First-principles data

| Crystal | Symmetry | Theory | Field gradient Vzz (Sn) [×10²¹ V/m²] | Field gradient's asymmetry (Sn) |
|---|---|---|---|---|
| Sc3Ir4Sn | No. 166 | r2SCAN | 1.30 | 0.00 |